Mg-Co-Ni compound MgCoNi in Amm2, #38 by GGA-PBE → net moment m per formula unit 1.7 μ_B
rhodium hafnium silicide Rh2HfSi in P63/mmc, #194 by GGA-PBE → magnetic moment per formula unit 0.00 μB
MnFeCo3Ni2Pd in C2/m, #12 by GGA-PBEsol (remark: another spin order may be lower) → net moment m per formula unit 11.78 μ_B
Ni-In compound Ni2In3 in P-3m1, #164 by r²SCAN → net moment m per formula unit 0.00 μ_B
Hf-Ta compound HfTa2 in P-3m1, #164 by r²SCAN → total magnetic moment per formula unit 0.00 μB
MnCu2In in Fm-3m by GGA-PBEsol → net magnetic moment 3.66 μB/formula unit
Sr3NiOs2O9 in P-3m1 by r2SCAN+U → total spin moment 0.00 μB/formula unit
SrCa(O2)3 in Pm-3, #200 by GGA-PBE → total magnetic moment 2.0 μB/formula unit